Formula & Symmetry & System & Method & Lowest Γ-point phonon frequency excluding acoustic modes (imaginary reported as negative) [cm⁻¹] \\
\hline
InBNAs & R3m & on the lattice of InBNP & DFT (PBEsol) & 100.2 \\